Calculated properties

Crystal & Symmetry & Theory & Unit cell volume [Å³] & Number of atoms in the cell \\
\hline
β-MoGe2 & I4/mmm & DFT-LDA & 87.23 & 6 \\